Calculations on In$_6$Ag$_4$Ca (I$\bar{4}$2m, tetragonal) with r2SCAN yield a ħω_p of 4.65 eV, a Fermi-surface rms average of v$_F$ of 7.73 ×10⁵ m/s, a bulk resistivity × electron mean free path of 18.9 ×10⁻¹⁶ Ω m², a lowest Drude plasma frequency of 4.26 eV, a maximum plasma frequency of 4.84 eV and a resistivity–mean free path product along the best axis of 17.7 ×10⁻¹⁶ Ω m².
With r2SCAN, we obtain for AuLaH (P4/nmm, tetragonal) a ħω_p of 3.86 eV, a Fermi-surface rms average of v$_F$ of 4.57 ×10⁵ m/s, a bulk resistivity × electron mean free path of 16.6 ×10⁻¹⁶ Ω m², a lowest Drude plasma frequency of 3.85 eV, a maximum plasma frequency of 3.86 eV and a resistivity–mean free path product along the best axis of 15.8 ×10⁻¹⁶ Ω m².
Calculations on NpPdBaTe$_3$ (P2$_1$/m, monoclinic) with r²SCAN+rVV10 yield a ħω_p of 1.40 eV, a Fermi-surface rms average of v$_F$ of 2.86 ×10⁵ m/s, a bulk resistivity × electron mean free path of 76.0 ×10⁻¹⁶ Ω m², a lowest Drude plasma frequency of 0.40 eV, a maximum plasma frequency of 2.31 eV and a resistivity–mean free path product along the best axis of 28.6 ×10⁻¹⁶ Ω m².
Calculations on FeMnB (Pnma, orthorhombic) with r2SCAN yield a ħω_p of 3.90 eV, a Fermi-surface rms average of v$_F$ of 3.88 ×10⁵ m/s, a bulk resistivity × electron mean free path of 13.1 ×10⁻¹⁶ Ω m², a lowest Drude plasma frequency of 3.53 eV, a maximum plasma frequency of 4.30 eV and a resistivity–mean free path product along the best axis of 10.4 ×10⁻¹⁶ Ω m².
Calculations on LiCeSbO (P4/nmm) with r2SCAN yield a ħω_p of 2.38 eV, a Fermi-surface rms average of v$_F$ of 2.64 ×10⁵ m/s, a bulk resistivity × electron mean free path of 28.6 ×10⁻¹⁶ Ω m², a lowest Drude plasma frequency of 0.56 eV, a maximum plasma frequency of 2.88 eV and a resistivity–mean free path product along the best axis of 19.5 ×10⁻¹⁶ Ω m².
With r²SCAN+rVV10, we obtain for SnCuLa$_2$Se$_5$ (Cmc2$_1$, orthorhombic) a ħω_p of 2.02 eV, a Fermi-surface rms average of v$_F$ of 3.44 ×10⁵ m/s, a bulk resistivity × electron mean free path of 44.8 ×10⁻¹⁶ Ω m², a lowest Drude plasma frequency of 1.83 eV, a maximum plasma frequency of 2.24 eV and a resistivity–mean free path product along the best axis of 37.3 ×10⁻¹⁶ Ω m².
With r2SCAN, we obtain for LaPd2Ag (Pmmn) a ħω_p of 4.04 eV, a Fermi-surface rms average of v$_F$ of 5.56 ×10⁵ m/s, a bulk resistivity × electron mean free path of 17.7 ×10⁻¹⁶ Ω m², a lowest Drude plasma frequency of 2.91 eV, a maximum plasma frequency of 4.69 eV and a resistivity–mean free path product along the best axis of 13.8 ×10⁻¹⁶ Ω m².
Calculations on Pd$_2$RhY$_3$ (P4/mmm, tetragonal) with r2SCAN yield a ħω_p of 5.63 eV, a Fermi-surface rms average of v$_F$ of 6.50 ×10⁵ m/s, a bulk resistivity × electron mean free path of 11.0 ×10⁻¹⁶ Ω m², a lowest Drude plasma frequency of 5.60 eV, a maximum plasma frequency of 5.68 eV and a resistivity–mean free path product along the best axis of 10.5 ×10⁻¹⁶ Ω m².
With r2SCAN, we obtain for Ni2IrPdSi2 (P4mm) a ħω_p of 3.68 eV, a Fermi-surface rms average of v$_F$ of 4.40 ×10⁵ m/s, a bulk resistivity × electron mean free path of 16.8 ×10⁻¹⁶ Ω m², a lowest Drude plasma frequency of 3.32 eV, a maximum plasma frequency of 3.85 eV and a resistivity–mean free path product along the best axis of 15.8 ×10⁻¹⁶ Ω m².
With r2SCAN, we obtain for Zn$_4$Cu$_4$Ca (I4/m, tetragonal) a ħω_p of 5.80 eV, a Fermi-surface rms average of v$_F$ of 7.34 ×10⁵ m/s, a bulk resistivity × electron mean free path of 11.8 ×10⁻¹⁶ Ω m², a lowest Drude plasma frequency of 5.30 eV, a maximum plasma frequency of 6.70 eV and a resistivity–mean free path product along the best axis of 9.30 ×10⁻¹⁶ Ω m².
With r2SCAN, we obtain for Sc3Ru2Ge (P4/mmm) a ħω_p of 4.78 eV, a Fermi-surface rms average of v$_F$ of 6.46 ×10⁵ m/s, a bulk resistivity × electron mean free path of 14.6 ×10⁻¹⁶ Ω m², a lowest Drude plasma frequency of 3.13 eV, a maximum plasma frequency of 5.43 eV and a resistivity–mean free path product along the best axis of 11.5 ×10⁻¹⁶ Ω m².
With r2SCAN, we obtain for ordered NiIn$_{0.5}$Al$_{0.5}$ (P6$_3$/mmc, hexagonal) a ħω_p of 5.87 eV, a Fermi-surface rms average of v$_F$ of 6.66 ×10⁵ m/s, a bulk resistivity × electron mean free path of 9.71 ×10⁻¹⁶ Ω m², a lowest Drude plasma frequency of 5.16 eV, a maximum plasma frequency of 6.19 eV and a resistivity–mean free path product along the best axis of 9.02 ×10⁻¹⁶ Ω m².
Calculations on ZnFrSbTe$_3$ (Cmcm, orthorhombic) with r²SCAN+rVV10 yield a ħω_p of 0.57 eV, a Fermi-surface rms average of v$_F$ of 4.29 ×10⁵ m/s, a bulk resistivity × electron mean free path of 733 ×10⁻¹⁶ Ω m², a lowest Drude plasma frequency of 0.14 eV, a maximum plasma frequency of 0.94 eV and a resistivity–mean free path product along the best axis of 287 ×10⁻¹⁶ Ω m².
Calculations on Pt$_2$Pd$_3$Fe$_3$ (Pmmm, orthorhombic) with r2SCAN yield a ħω_p of 5.57 eV, a Fermi-surface rms average of v$_F$ of 5.73 ×10⁵ m/s, a bulk resistivity × electron mean free path of 11.9 ×10⁻¹⁶ Ω m², a lowest Drude plasma frequency of 5.35 eV, a maximum plasma frequency of 5.68 eV and a resistivity–mean free path product along the best axis of 10.6 ×10⁻¹⁶ Ω m².
With r2SCAN, we obtain for IrFe$_5$Ti$_6$ (Immm, orthorhombic) a ħω_p of 3.57 eV, a Fermi-surface rms average of v$_F$ of 4.02 ×10⁵ m/s, a bulk resistivity × electron mean free path of 16.9 ×10⁻¹⁶ Ω m², a lowest Drude plasma frequency of 3.46 eV, a maximum plasma frequency of 3.67 eV and a resistivity–mean free path product along the best axis of 15.7 ×10⁻¹⁶ Ω m².
With r2SCAN, we obtain for PdRh$_6$Mo (P4/mmm, tetragonal) a ħω_p of 5.81 eV, a Fermi-surface rms average of v$_F$ of 4.41 ×10⁵ m/s, a bulk resistivity × electron mean free path of 6.93 ×10⁻¹⁶ Ω m², a lowest Drude plasma frequency of 5.06 eV, a maximum plasma frequency of 6.15 eV and a resistivity–mean free path product along the best axis of 6.27 ×10⁻¹⁶ Ω m².